Calculations on calcium copper rhodium oxide (Ca<sub>2</sub>CuRhO<sub>6</sub>) (#14) with DFT (r2SCAN) yield a cell volume (20 atoms) of 222.4 Å³ and a volume per atom of 11.12 Å³. With DFT (PBEsol), we obtain for cesium vanadium chloride (CsVCl<sub>6</sub>) (#12) a unit cell volume (16 atoms) of 464.7 Å³. With DFT (r2SCAN), we obtain for manganese aluminum silicide (Mn<sub>5</sub>Al<sub>2</sub>Si<sub>3</sub>) (#83) a unit cell volume of 252.4 Å³ and a number of formula units Z of 2. With DFT (PBEsol), we obtain for gallium aluminum antimonide (Ga<sub>2</sub>AlSb<sub>3</sub>) (#44) a unit cell volume of 346.1 Å³ and a number of atoms in the cell of 12.